Calculated properties

Within r2SCAN+rVV10, Tl₃CeSm₂S₆ (C2/m, No. 12) is found to have a shortest Sm–S bond length of 2.81 Å, a shortest Ce–S bond length of 2.85 Å and a shortest Tl–S bond length of 3.21 Å.
Within r2SCAN+rVV10, defect chalcopyrite HgAl₂Te₄ (T = 300 K) is found to have a 50% quantile of the κL-weighted phonon frequency distribution for a 100 nm grain size of 30 1/cm and a 90% quantile of the κL-weighted phonon frequency distribution for a 100 nm grain size of 93 1/cm.
AuTe₂S (P1̄, No. 2) was studied in r2SCAN+rVV10, where its computed band gap equals 0.00 eV.
IrAsCl₂ (P3m1, No. 156) was studied in HSE06, where its computed band gap equals 2.95 eV.
Within HSEsol, the (11-20) surface of SrLaIr2Ga2 (P-3m1) (4.3 Å film) is found to have a work function of 2.98 eV.
MgSn2O3 (R-3) was studied in r2SCAN, where its high-frequency dielectric constant ε∞ (r2SCAN) equals 4.31.
Ca₂NiSi (Amm2, No. 38) was studied in r2SCAN, where its real part of the dielectric constant at a wavelength of 633 nm equals 0.53 and its dielectric loss factor ε″ at 633 nm wavelength equals 12.
Within r2SCAN, Hf₂V₄Ga₃N₃ (C2/c, No. 15) is found to have a DOS at the Fermi level of 0.41 per eV per atom.
Li7N2Cl (R-3m) was studied in r2SCAN, where its energy above hull (E_hull) equals 1 meV atom⁻¹, its E_coh per atom equals 2.97 eV/atom and its D_calc equals 1.57 g/cm³.
Sr2Co(BO3)2 (C2/m) (at 600 K) was studied in r2SCAN+U, where its heat-carrier mean free path (median) equals 5.8 nm, its median phonon group velocity (heat-carrying modes) equals 2.8 km s⁻¹ and its κ-weighted median phonon relaxation time equals 1.9 ps.
cubic perovskite RbNiF₃ was studied in r2SCAN+U and HSE06, where its highest LO frequency of the IR-active modes equals 474 1/cm.
Within r2SCAN, PrC₆N₉ (Cmcm, No. 63) is found to have an incompressibility of 32 GPa.
SrCaTeSe (R3m, No. 160) was studied in r2SCAN+rVV10, where its energy above hull (E_hull) equals 42 meV atom⁻¹, its E_coh per atom equals 4.49 eV/atom, its D_calc equals 4.46 g/cm³ and its energy of formation including the spin-orbit interaction equals -2.141 eV/atom.
LiGdCu₂F₈ (I222, No. 23) was studied in r2SCAN, where its m*h,b equals 12 m0 and its hole effective mass along the a axis equals 20 m0.
Within r2SCAN, HfZrBiAs (P-3m1) is found to have an imaginary part of the interband dielectric function at 3 eV of 19 and an imaginary part of the interband dielectric function at 5 eV of 9.5.
Within r2SCAN+rVV10, Ca₃Bi₂Te₆ (R3̄m, No. 166) (T = 300 K) is found to have an upper cut-off frequency enclosing 50% of the integrated spectral thermal conductivity κ(ω) of 35 1/cm and an upper cut-off frequency enclosing 90% of the integrated spectral thermal conductivity κ(ω) of 78 1/cm.
Within r2SCAN, S 2p core-level photoemission in ZrP₂S₆ (P4₂/m, No. 84) (reference: 2H-TaS2, in space group 194) is found to have a core-level-to-VBM binding energy difference of 161.10 eV, a binding energy shift ΔEB of 0.29 eV, an initial-state term of the binding energy shift ΔEB of -0.44 eV and a screening contribution to ΔEB of 0.73 eV.
AgTi₂(AsO₄)₃ (R3̄c, No. 167) was studied in r2SCAN, where its cell volume per atom equals 14.3 Å³ per atom.
Within r2SCAN, Hᵢ in CaGd₂O₄ (Fd3̄m, No. 227) is found to have an E_bind (single H interstitial) of -2.27 eV, a ΔV_rel(H_i) of 2.9 Å3 and a difference in total cell magnetic moment (with minus without one interstitial H atom) of 1 μ_B.
Within r2SCAN, Mo2Pd6Pt (C2/m) is found to have an imaginary part of the interband dielectric function at 3 eV of 22 and an imaginary part of the interband dielectric function at 5 eV of 5.9.
Within r2SCAN, Ag₂RuO₄ (Pnma, No. 62) is found to have a maximum sphere-projected spin moment of 0.76 μ_B and an energy of the lowest competing magnetic order relative to the lowest altermagnetic order of -17 meV per magnetic atom.
elpasolite Cs2KInF6 (Fm-3m) was studied in r2SCAN, where its elastic constant C11 equals 76.5 GPa, its elastic constant C12 equals 17.8 GPa and its elastic constant C44 equals 12.9 GPa.
Within r2SCAN, CaPdPtGa2 (P4/nmm) is found to have a DOS(EF) (with SOC) of 0.51 per eV per atom.
Within r2SCAN, SrSnSb₂O₈ (C2/m, No. 12) is found to have a conduction-band effective mass of 0.37 m0.
Within r2SCAN, Pb2CoPaS5 (Cmc21) is found to have a ΔEf of -1.04 eV/atom.
In_Al (next to 6 Al, 3 Co, 2 Ni and 3 Rh) in RhCoNiAl₃ (P3m1, No. 156) (x_In = 5.56%) was studied in r2SCAN (remark: doubtful), where its cell spin magnetic moment equals 8.563 μ_B.
Within r2SCAN, BaCu₈P₄ (I4/m, No. 87) is found to have a CIELAB lightness of 69, a redness (a*) of -1, a b* coordinate in CIELAB colour space of -3 and a C*ab of 3.
Within HSE06+D3, Sr(NO₃)₂ (Pa3̄, No. 205) (remark: of the electrons alone, at long wavelengths) is found to have a refr. index of 1.55 and a birefringence Δn of 0.000. In the lab, it shows a refractive index of 1.588 (single crystal, at 589 nm, 298 K).
Within r2SCAN, Y2IrPtSi4 (Amm2) is found to have a ΔEf of -1.04 eV/atom.
Within r2SCAN, LaNiCu₁₁ (C2/m, No. 12) is found to have a ΔEf of -0.06 eV/atom.
C₁₄H₁₀CuN₂O₈ (P1̄, No. 2) was studied in r2SCAN+rVV10, where its conduction-band effective mass equals 7.50 m0.
CsLiPu2S4 (Cmcm) was studied in r2SCAN+rVV10 shifted to the HSE06 gap, where its long-wavelength index of refraction equals 2.41, its ε_inf equals 5.79 and its n(589 nm) equals 2.38.